Crystal	Theory	Unit-cell volume (hexagonal axes) [Å³]	Number of atoms in the cell	Volume per atom [Å³]
rhombohedral gallium fluoride	PET-MAD (a learned potential that was trained on r2SCAN), at its own relaxed structure and not DFT's	274.8	24	11.45